{"formula": "TlInSe2 (thallium indium diselenide)", "sg": "No. 140", "case": "(110) facet", "xc": "r²SCAN+rVV10", "remark": "about 1.4 eV more on a face of like energy", "CBM depth below vacuum (semi-local functional) [eV]": 3.41, "surface ionisation energy I at the semilocal level [eV]": 4.19}